First-principles data

## Ir$_{3}$Rh$_{3}$Pt in R$\bar{3}$
PBEsol results
unit-cell volume (hexagonal axes, Z = 6): 585.5 Å³
volume per atom: 13.94 Å³

## CoPdSn$_{4}$ in P4/mmm
mBEEF results
unit-cell volume (Z = 1): 123.0 Å³
volume per atom: 20.51 Å³

## SrZn$_{2}$As$_{2}$ in P$\bar{3}$m1
PBEsol results
unit-cell volume (Z = 1): 109.4 Å³

## Na2F in P-3m1
PBE+SOC results
unit-cell volume (Z = 1): 60.09 Å³
volume per atom: 20.03 Å³

## Ti6CoAg in I4/mmm
PET-OMat-S (machine-learned potential) results
unit-cell volume: 259.3 Å³
number of atoms in the cell: 16

## W$_{3}$Mo in Fm$\bar{3}$m
r²SCAN+rVV10 results
unit-cell volume (16 atoms): 251.7 Å³

## Sn$_{2}$STe in P4/mmm
PBE results
unit-cell volume: 117.3 Å³
number of atoms in the cell: 4

## zinc-blende boron phosphide
CHGNet 0.3.0 (machine-learned potential) results
unit-cell volume: 93.64 Å³
number of formula units Z: 4

## Ta$_{4}$V$_{4}$GaGe$_{3}$ in P2/m
HSE06 results
unit-cell volume: 179.5 Å³
number of formula units Z: 1

## YSc$_{5}$Se$_{6}$ in C2/m
r2SCAN results
unit-cell volume (24 atoms): 503.3 Å³

## Ruddlesden-Popper barium orthostannate in I4/mmm
rigid-ion Morse (force field) results
unit-cell volume: 229.1 Å³
number of formula units Z: 2

## NaAgGa$_{2}$Se$_{4}$ in I$\bar{4}$2m
r2SCAN results
unit-cell volume: 409.3 Å³
number of formula units Z: 2

## LuBiO$_{4}$ in Cmmm
r2SCAN results
unit-cell volume: 166.6 Å³
number of atoms in the cell: 12

## ScV$_{2}$N$_{2}$Br in P$\bar{6}$m2
PBE results
unit-cell volume: 79.26 Å³
number of formula units Z: 1
volume per atom: 13.21 Å³

## brannerite-type magnesium metavanadate
r²SCAN+rVV10 results
unit-cell volume (Z = 2): 196.0 Å³

## MgHgS$_{2}$ in Pmc2$_{1}$
PBEsol results
unit-cell volume: 190.8 Å³
number of atoms in the cell: 8

## C49 titanium disilicide in Cmcm
LDA results
unit-cell volume: 163.7 Å³
number of formula units Z: 4

## TiTaW$_{2}$ in Imm2
EAM (force field) results
unit-cell volume: 134.1 Å³
number of atoms in the cell: 8
volume per atom: 16.76 Å³

## YAlSi in P-6m2
LDA results
unit-cell volume (Z = 1): 56.94 Å³
volume per atom: 18.98 Å³

## MnP-type nickel monosilicide in Pnma
GFN1-xTB (tight binding) results
remark: doubtful: it relaxed to a cell whose proportions differ from the given one's by over 8%
unit-cell volume: 111.6 Å³
number of atoms in the cell: 8

## YAgBr$_{2}$Cl$_{2}$ in Cmmm
HSEsol results
unit-cell volume (12 atoms): 350.5 Å³

## AlIn$_{3}$P$_{2}$O$_{10}$ in P1
PBEsol results
unit-cell volume (16 atoms): 197.7 Å³

## GaP (gallium phosphide) in R$\bar{3}$m
PET-OMAD-S (machine-learned potential) results
unit-cell volume (hexagonal axes): 241.3 Å³
number of formula units Z: 6
volume per atom: 20.11 Å³

## Heusler HfPd2Al in Fm-3m
r2SCAN results
unit-cell volume: 261.2 Å³
number of formula units Z: 4
volume per atom: 16.33 Å³

## CuMnMoO5 in C2/c
r²SCAN+U results
unit-cell volume: 418.9 Å³
number of atoms in the cell: 32

## Zr$_{3}$MoSi$_{2}$ in Cmmm
r2SCAN results
unit-cell volume (Z = 2): 215.9 Å³

## HgMoO4 in C2/c
HSE06 results
unit-cell volume: 339.8 Å³
number of formula units Z: 4
volume per atom: 14.16 Å³

## ZnPb$_{3}$S$_{4}$ in R$\bar{3}$m
r2SCAN results
unit-cell volume (hexagonal axes): 570.5 Å³
number of atoms in the cell: 24

## CuInHfS$_{4}$ in Imma
r²SCAN+rVV10 results
unit-cell volume: 569.2 Å³
number of atoms in the cell: 28

## Rb$_{4}$OsO$_{4}$ in C2/m
r2SCAN results
unit-cell volume: 387.5 Å³
number of formula units Z: 2

## TaVO$_{5}$ in I4mm
SevenNet-0 (machine-learned potential) results
unit-cell volume: 246.7 Å³
number of atoms in the cell: 14

## Sr$_{2}$MgAu in Amm2
r²SCAN+SOC results
unit-cell volume (8 atoms): 267.9 Å³